ErMnNi4 (space group F-43m) by DFT-r2SCAN -> total magnetic moment 8.53 μB per formula unit